Simulation summary

HSE06+D3(BJ) run on Sb4S3Se2Te (P3m1) finished: calculated E_gap = 0.69 eV
r²SCAN run on tetragonal Ca₂Pt₄InGa₃ (No. 115) finished: rigidity modulus = 29.7 GPa, Young's modulus (Y) = 82.1 GPa, transverse contraction ratio = 0.38, mass per unit volume = 10.2 g/cm^3, inverse volume compressibility = 112 GPa, universal anisotropy factor AU = 0.81
r2SCAN+rVV10 with HSE06 band edges run on I4̄2d AgAlTe₂ (110) on P6₃/mmc MoSe₂ (0001) finished: ΔEv (AgAlTe₂ relative to MoSe₂) = -0.15 eV, ΔEc (AgAlTe₂ relative to MoSe₂) = 0.41 eV
r²SCAN run on tetragonal PdGa₅ (No. 140) finished: intraband plasma frequency = 5.08 eV, rms band velocity at the Fermi level = 9.24 ×10⁵ m/s, bulk resistivity × electron mean free path = 19.0 ×10⁻¹⁶ Ω m², minimum plasma energy ħω_p = 3.84 eV, Drude plasma energy (maximum over directions) = 6.92 eV, ρλ along the most favorable axis = 11.2 ×10⁻¹⁶ Ω m²
r²SCAN run on monoclinic AgZn₂GaAl (No. 11) finished: ħω_p (intraband, unscreened) = 6.47 eV, minimum unscreened ħω_p over polarizations = 5.93 eV, position of the lowest plasmon resonance = 12.71 eV, quasi-static Q_LSPR (−ε1/ε2) at 633 nm = 0.55, fraction of incident sunlight absorbed by an opaque specimen = 25 %, light transmittance τv of a 10 nm layer = 13 %
HSE06 run on triclinic C₂₆H₂₄MnN₆O₂S₂ (001) (No. 2), top layer a half-occupied layer of Mn, then H, CN, N, C, C₂H and HN, from the bulk band edges finished: CBM depth below vacuum = 2.95 eV
PBEsol run on MgZnGe (P4/nmm) finished: average energy of a set of vacancies = 0.30 eV
r²SCAN run on cubic MgRhPdGe (No. 216) finished: 400–700 nm absorption cross section per volume of a sphere in water in the small-particle limit = 21 μm²/μm³, 700–1350 nm absorption cross section per volume of a sphere in water in the small-particle limit = 9.6 μm²/μm³